We ran DFT-PBEsol on BeZn2SeTeS (Cm) and found that its static dielectric constant is 9.9. We ran DFT (r2SCAN) on phenacite-type Ge3N4 (-3% (10-10) biaxial strain) and found that its static dielectric constant is 9.5. In experiments on Ge3N4 (amorphous), the static permittivity is 8 (CVD film). When CaScSi3O8(OH) (P-1) is calculated with DFT (r2SCAN), the static dielectric constant is 8.0. When trirutile-type Li2GeF6 is calculated with DFT (r2SCAN), the static dielectric constant is 6.1. We ran r2SCAN and r2SCAN+rVV10 on In7S10 (R32, no. 155) and found that its static dielectric constant is 10.7. We ran r2SCAN and r2SCAN+rVV10 on K3InP2 (Ibam) and found that its static dielectric constant is 11.6. When CsZnP (P-6m2, no. 187) is calculated with DFT-PBEsol (remark: doubtful), the static dielectric constant is 12.6. We ran DFT (r2SCAN) on Nb2Pt3S8 (Pbam, no. 55) and found that its static dielectric constant is 13.7. When Cs2TeCl2Br4 (I4/mmm, no. 139) is calculated with DFT-PBEsol, the static dielectric constant is 8.4. We ran DFT-PBEsol on CuZnGaS3 (Cm, no. 8) (remark: doubtful) and found that its static dielectric constant is 10.8. We ran DFT-PBEsol on LaInSe2 (R-3m) and found that its static dielectric constant is 25.6. We ran DFT (LDA) on BaGd2ZnO5 (Pnma) and found that its static dielectric constant is 21.7. As measured, BaGd2ZnO5 (Pnma) has a static permittivity of 17.2 (ceramic, at 9.8 GHz).